CaIn5Sn2 in I4/mmm
functional: anisotropic Eliashberg theory in PBEsol
superconducting critical temperature Tc (anisotropic Migdal–Eliashberg): 4.5 K

Zr₃O in R3̄c, #167
functional: anisotropic Eliashberg theory in PBEsol
superconducting critical temperature Tc (anisotropic Migdal–Eliashberg): 0.0 K

SrSn₅ in Immm, #71
functional: anisotropic Eliashberg theory in PBEsol
superconducting critical temperature Tc (anisotropic Migdal–Eliashberg): 2.4 K

In₂Pb₄Sn in R3̄m, #166
functional: anisotropic Eliashberg theory in PBEsol
superconducting critical temperature Tc (anisotropic Migdal–Eliashberg): 5.6 K

WC-type MoC
functional: anisotropic Eliashberg theory in PBEsol
superconducting critical temperature Tc (anisotropic Migdal–Eliashberg): 0.0 K
observed: MoC (α, B1, Fm-3m): superconducting temperature 14.3 K (composition approximate)

MoTcRh₂ in I4̄m2, #119
functional: anisotropic Eliashberg theory in PBEsol
superconducting critical temperature Tc (anisotropic Migdal–Eliashberg): 8.5 K

BaRh₂C in P4/mmm, #123
functional: anisotropic Eliashberg theory in PBEsol
superconducting critical temperature Tc (anisotropic Migdal–Eliashberg): 0.8 K

CaZn₂Al₂ in I4/mmm, #139
functional: anisotropic Eliashberg theory in PBEsol
superconducting critical temperature Tc (anisotropic Migdal–Eliashberg): 0.0 K